Computed values

- TiSi$_{2}$Se$_{6}$ in P$\bar{3}$1m, No. 162: HSE06 cell volume V 182.8 Å³, number of formula units Z 1
- SnWO5 in I4mm: WC unit cell volume (Z = 2) 265.1 Å³
- MgTiO$_{3}$ in Cmcm, No. 63: r2SCAN cell volume (20 atoms) 193.0 Å³
- C9H14N2O7 in P21: r2SCAN+rVV10 unit cell volume 535.0 Å³, number of formula units Z 2, volume per atom 8.360 Å³
- CuGaBTe$_{4}$ in I$\bar{4}$, No. 82: PBE volume of the unit cell 370.4 Å³, number of formula units Z 2
- Si2STe3 in Cm: LDA volume of the conventional unit cell (12 atoms) 360.4 Å³, volume per atom 30.03 Å³
- C14 ScMn$_{2}$ in P6$_{3}$/mmc, No. 194: HSE06 volume of the unit cell 232.0 Å³, number of formula units Z 4
- Ca2La2Y in P-3m1: r2SCAN unit-cell volume 196.8 Å³, number of formula units Z 1, volume per atom 39.37 Å³
- MgNb in P4/nmm, No. 129: r2SCAN cell volume V 1631 Å³, number of formula units Z 40
- NaGaSe$_{2}$ in I4/mcm, No. 140: r2SCAN cell volume (Z = 4) 369.9 Å³
- Sn$_{3}$Zn$_{3}$Se$_{4}$Te$_{2}$ in P3m1, No. 156: PBEsol volume of the conventional unit cell (12 atoms) 366.9 Å³
- Dy₂PbS₄ in Pnma, no. 62: HSE06 unit cell volume (28 atoms) 692.2 Å³
- IrCoSi$_{2}$ in P2$_{1}$, No. 4: PBEsol cell volume V 95.97 Å³, number of formula units Z 2, volume per atom 12.00 Å³
- MgTe in Fm$\bar{3}$m, No. 225: r2SCAN unit cell volume 210.5 Å³, number of formula units Z 4, volume per atom 26.32 Å³
- Fe$_{3}$GaC$_{2}$ in P6$_{3}$/mmc, No. 194: PBEsol conventional cell volume 115.3 Å³, number of atoms in the cell 12
- Sn2Ge5Si in P3m1: PET-OMat-S (machine-learned potential) cell volume 212.3 Å³, number of atoms in the cell 8
- NaLiTe in Pnma: r2SCAN+rVV10 unit cell volume 289.1 Å³, number of formula units Z 4, volume per atom 24.09 Å³
- LiAlC in Pnma, No. 62: r2SCAN unit cell volume 119.9 Å³, number of atoms in the cell 12, volume per atom 9.990 Å³
- ZrTi2Ga5 in I4/mmm: r2SCAN unit cell volume (Z = 2) 259.5 Å³
- NaSnSbS$_{3}$ in P3m1, No. 156: PBE cell volume (6 atoms) 145.3 Å³
- Hf2Zr4FeSn2 in Amm2: r2SCAN cell volume V 380.2 Å³, number of formula units Z 2
- HfAlSe in P4/nmm, No. 129: PBEsol unit cell volume 113.0 Å³, number of atoms in the cell 6
- Ag$_{3}$Hg in Pm$\bar{3}$m, No. 221: r2SCAN unit cell volume (Z = 1) 73.20 Å³
- Ca3USc2As6 in C2/m: r2SCAN cell volume V 572.9 Å³, number of formula units Z 2
- Y$_{4}$O$_{3}$S$_{3}$ in P2/m, No. 10: SevenNet-l3i5 (machine-learned potential) unit-cell volume (10 atoms) 185.8 Å³
- ZnIn$_{4}$Sb$_{4}$S in R3m, No. 160: PBEsol cell volume V (hexagonal axes, 30 atoms) 954.5 Å³
- AsS$_{2}$ in C2, No. 5: PET-OMat-S+D3(BJ) (machine-learned potential) cell volume V (24 atoms) 525.9 Å³
- Sr$_{2}$CuInO$_{3}$Te in P4/nmm, No. 129: HSE06 unit cell volume (16 atoms) 288.6 Å³
- TlBiSTe in R3m, No. 160: HSE06 volume of the conventional unit cell (hexagonal axes, 12 atoms) 377.5 Å³, volume per atom 31.46 Å³
- CsCl-type FeAl: EAM (force field) unit cell volume (2 atoms) 26.91 Å³
- Cd6Ga2N in Fm-3m: PET-OMAD-S (machine-learned potential) unit cell volume 690.2 Å³, number of formula units Z 4
- ScPdGe in P$\bar{6}$2m, No. 189: PBEsol unit-cell volume 150.3 Å³, number of atoms in the cell 9